DFT results

We ran r2SCAN meta-GGA on Ca4Mg4SeSTe6 (Pm, #6) and found that its mean separation ⟨d⟩ between magnesium and its 4 closest neighbors is 2.759 Å and its mean separation ⟨d⟩ between calcium and its 4 closest neighbors is 3.028 Å.